According to r2SCAN, LiNiO2 (space group C2/m) (remark: the magnetic order is undecided) has a total spin moment of 1.0 μB/formula unit. According to PBE+U, SrVB3O7 (space group Cmme) (remark: another spin order may be lower) has a total spin moment of 2.00 μB/formula unit.